Calculated properties

* tetragonal CuHg₂GaTe₄ [I4̄2m]: r2SCAN+SOC (remark: The undoped crystal's own electrons and holes change the coefficient by 10 μV/K or more up to 10¹⁹ per cm³ at 300 K, up to 10¹⁹ at 600 K and up to 10²⁰ at 900 K, and the second set's often at heavier doping and lower temperature too. Those values, of which some even have their sign reversed, hang on the gap, and on giving electrons and holes the same relaxation time. r2SCAN usually makes a gap too narrow) undoped a-axis Seebeck coefficient at 300 K -95 uV/K, undoped a-axis Seebeck coefficient at 600 K -74 uV/K, undoped a-axis Seebeck coefficient at 900 K -70 uV/K, thermoelectric power of the undoped crystal parallel to the c axis at 300 K -48 uV/K, thermoelectric power of the undoped crystal parallel to the c axis at 600 K -54 uV/K, thermoelectric power of the undoped crystal parallel to the c axis at 900 K -48 uV/K